Calculated properties

formula & symmetry & functional & theoretical polarization switching field [MV/cm] \\
\hline
PbLu$_2$F$_8$ (lead lutetium fluoride) & C2/m & a symmetry test for polarity (on r2SCAN's structure) & 0.0 \\